DFT results

WPt4Cu3 (I4/mmm, No. 139) | r²SCAN | unit cell volume 224.2 Å³ | number of atoms in the cell 16
PtAg3Zn4 (P4/mmm, No. 123) | PET-OMat-S (machine-learned potential) (remark: doubtful: it relaxed to a cell whose proportions differ from the given one's by over 8%) | cell volume 126.7 Å³ | number of atoms in the cell 8
Ru2CuAl2Ga (I4/mmm) | PET-OMat-S (machine-learned potential) | conventional cell volume 326.9 Å³ | number of formula units Z 4 | volume per atom 13.62 Å³
Sc2PdSi (Amm2) | r²SCAN | unit cell volume (8 atoms) 149.0 Å³ | volume per atom 18.63 Å³
La2YCl3 (C2/m, No. 12) | rVV10 | unit cell volume 735.6 Å³ | number of formula units Z 4
Lu2Mn3Si (R-3m, No. 166) | r²SCAN | unit cell volume (hexagonal axes, 18 atoms) 319.3 Å³ | volume per atom 17.74 Å³
CrB-type LaGa (Cmcm) | GGA-PBE | volume of the conventional unit cell (8 atoms) 224.3 Å³
H2TaNbO6 (R-3) | r2SCAN+rVV10 | unit-cell volume (hexagonal axes, 30 atoms) 266.0 Å³
CsRbNaAlH6 (F-43m) | SevenNet-0 (machine-learned potential) | conventional cell volume 625.1 Å³ | number of atoms in the cell 40
YHfGe2N5 (C2/m, No. 12) | r²SCAN | unit cell volume 533.9 Å³ | number of formula units Z 4 | volume per atom 14.83 Å³
beryllium carbonate (P3121, No. 152) | r2SCAN0 | cell volume 127.8 Å³ | number of formula units Z 3 | volume per atom 8.520 Å³
Ir16Si15P (Cm, No. 8) | r²SCAN | unit cell volume (64 atoms) 908.2 Å³
Rh3Zn (Pm-3m, No. 221) | GGA-PBE | unit cell volume (Z = 1) 56.12 Å³
Zn2Ga2Sn2BiSb5 (C2, No. 5) | PET-OMat-S (machine-learned potential) | conventional cell volume (Z = 2) 780.4 Å³
PbHg2Zn2Se5 (R3m, No. 160) | PET-OMat-S (machine-learned potential) | unit cell volume (hexagonal axes) 878.5 Å³ | number of formula units Z 3
chalcopyrite cadmium silicon arsenide | LAK | conventional cell volume 401.8 Å³ | number of atoms in the cell 16